{"compound": "K2Ag2HfS4", "space_group": "C222", "method": "r²SCAN+rVV10", "mean Bader basin volume V_Bader of K [Å3]": 22.5, "mean Bader basin volume V_Bader of Ag [Å3]": 22.2, "mean Bader basin volume V_Bader of Hf [Å3]": 13.6, "mean Bader basin volume V_Bader of S [Å3]": 32.1}
{"compound": "SrVSeO6", "space_group": "P-31c", "method": "r2SCAN", "mean Bader basin volume V_Bader of Sr [Å3]": 17.5, "mean Bader basin volume V_Bader of V [Å3]": 6.8, "mean Bader basin volume V_Bader of Se [Å3]": 6.5, "mean Bader basin volume V_Bader of O [Å3]": 14.1}
{"compound": "K2CaYbBi2", "space_group": "P-4m2", "method": "r²SCAN+rVV10", "mean Bader basin volume V_Bader of K [Å3]": 27.1, "mean Bader basin volume V_Bader of Ca [Å3]": 16.9, "mean Bader basin volume V_Bader of Yb [Å3]": 22.8, "mean Bader basin volume V_Bader of Bi [Å3]": 71.9}
{"compound": "SrIrAl3", "space_group": "Imma", "method": "r2SCAN", "mean Bader basin volume V_Bader of Sr [Å3]": 20.4, "mean Bader basin volume V_Bader of Ir [Å3]": 49.7, "mean Bader basin volume V_Bader of Al [Å3]": 12.3}
{"compound": "Ti2CoRh", "space_group": "P4/mmm", "method": "r2SCAN", "mean Bader basin volume V_Bader of Ti [Å3]": 9.8, "mean Bader basin volume V_Bader of Co [Å3]": 16.3, "mean Bader basin volume V_Bader of Rh [Å3]": 20.8}
{"compound": "Mg3ZrCo8", "space_group": "P3m1", "method": "r2SCAN", "mean Bader basin volume V_Bader of Mg [Å3]": 5.5, "mean Bader basin volume V_Bader of Zr [Å3]": 14.3, "mean Bader basin volume V_Bader of Co [Å3]": 16.2}
{"compound": "Hf4CuAg", "space_group": "P4/mmm", "method": "r2SCAN", "mean Bader basin volume V_Bader of Hf [Å3]": 18.1, "mean Bader basin volume V_Bader of Cu [Å3]": 19.0, "mean Bader basin volume V_Bader of Ag [Å3]": 23.0}
{"compound": "Sr2Ag3Sn4Ge", "space_group": "P-4m2", "method": "r2SCAN", "mean Bader basin volume V_Bader of Sr [Å3]": 21.2, "mean Bader basin volume V_Bader of Ag [Å3]": 25.1, "mean Bader basin volume V_Bader of Sn [Å3]": 28.7, "mean Bader basin volume V_Bader of Ge [Å3]": 25.1}